First-principles data

We ran r2SCAN+rVV10 on Ni$_{2}$AuAgSn$_{4}$(010) surface in #12 (8.2-Å-thick slab) and found that its N(E) within ~0.2 eV of E$_{F}$ is 0.627 states/eV per atom.
When Cd$_{2}$LaInSi in #107 (lattice fixed to that of Mg$_{2}$LaInSi) is calculated with SCAN, the N(E) within ~0.2 eV of E$_{F}$ is 0.548 states/eV per atom.
When SrLuZn$_{2}$Si$_{2}$ in #164 (lattice fixed to that of SrLaZn$_{2}$Si$_{2}$) is calculated with HSE06, the N(E) within ~0.2 eV of E$_{F}$ is 0.374 states/eV per atom.
We ran r2SCAN on Ta$_{4}$C$_{3}$P in #166 (lattice fixed to that of Zr$_{4}$C$_{3}$P) and found that its N(E) within ~0.2 eV of E$_{F}$ is 0.409 states/eV per atom, its G$_{H}$ is 76.41 GPa, its Hill-averaged Young's modulus is 192.4 GPa, its second-order elastic constant C$_{11}$ is 253.0 GPa, its second-order elastic constant C$_{12}$ is 64.62 GPa and its second-order elastic constant C$_{13}$ is 70.99 GPa.